DFT results

Calculations on GaAl$_3$P$_3$Sb (Cm, no. 8) with GFN1-xTB (tight binding) yield a unit cell volume of 359.6 Å³ and a number of atoms in the cell of 16.